Formula  Symmetry  System  Functional  Result
RuIr2Zn  P4/mmm  -  r²SCAN  optical absorption per unit volume of a small spherical particle in water between 400 and 700 nm 9.2 μm²/μm³; optical absorption per unit volume of a small spherical particle in water between 700 and 1350 nm 2.4 μm²/μm³
Pt5ZnGe  P4/mmm, #123  -  r²SCAN  V_zz(Zn) -0.20 ×10²¹ V/m²; zinc electric field gradient (EFG) asymmetry parameter 0.00; Zn quadrupolar coupling constant C_Q (absolute value) 0.582 MHz; highest-frequency Zn NQR line 0.174 MHz; germanium electric field gradient (EFG) asymmetry parameter 0.00
Ba3CaPu2O9  P321, #150  -  r²SCAN+U  magnetization M 0.00 Bohr magnetons per atom
NaPrTe2  Fd-3m, #227  -  r²SCAN and r²SCAN+rVV10  electronic part of the relative permittivity (ε_el) 6.92; ε_ionic 8.69; optical index n 2.63; birefringence δ 0.000; reflectance in the transparent region below the gap 0.202; electronic dipole polarizability 21.1 Å³ per formula unit
CrZr4O8  P21212, #18  -  r²SCAN  V/N 11.7 Å^3/atom
YTiN2  P63/mmc  -  r²SCAN  V/N 11.8 Å^3/atom
Ca2SiSe4  Pnma  interstitial Si  r²SCAN+rVV10 with HSE06 band edges  (4+/2+) defect level above the top of the valence band 0.23 eV; (4+/2+) defect level below the bottom of the conduction band 3.23 eV; (2+/0) defect level above the top of the valence band 1.37 eV; (2+/0) defect level below the bottom of the conduction band 2.08 eV; (0/−) defect level above the top of the valence band 2.35 eV; (0/−) defect level below the bottom of the conduction band 1.11 eV
LaNbSe4  P2, #3  -  r²SCAN+rVV10  mass density 6.28 g/cm³; energy above the convex hull of competing phases 165 meV per atom; cohesive energy E_c 5.00 eV per atom; electronic DOS g(E_F) 0.35 per eV per atom